CuCr2O4 (I41/amd)
functional: HSE06
magnetic moment per formula unit: 0.00 μB

tetragonal Y2Cu4P5 (I4/mmm)
functional: r2SCAN
magnetic moment per formula unit: 0.00 μB

NiAs-type chromium monotelluride
functional: PBE
remark: not the ground state
magnetic moment per formula unit: 0.00 μB

tetragonal Nb4O5 (P42/nmc)
functional: r2SCAN
magnetic moment per formula unit: 0.00 μB

hexagonal ScMg5 (P-62m)
functional: r2SCAN
magnetic moment per formula unit: 0.00 μB

cubic Li3InH (Pm-3m)
functional: PBE
magnetic moment per formula unit: 0.00 μB

tetragonal Hf2CrPt (P4/mmm)
functional: r2SCAN
magnetic moment per formula unit: 0.70 μB

Ni5Ta3O12 (R-3)
functional: r2SCAN
remark: the magnetic order is undecided
magnetic moment per formula unit: 9.0 μB

tetragonal UPd2Ge2 (I4/mmm)
functional: HSEsol
remark: not the ground state
magnetic moment per formula unit: 2.83 μB

SrTiIrO6 (P312)
functional: r2SCAN
remark: the magnetic order is undecided
magnetic moment per formula unit: 0.00 μB

hexagonal MgRh6P4 (P-6m2)
functional: PBE
magnetic moment per formula unit: 0.00 μB

tetragonal TiWO5 (P4/n)
functional: r2SCAN
magnetic moment per formula unit: 0.00 μB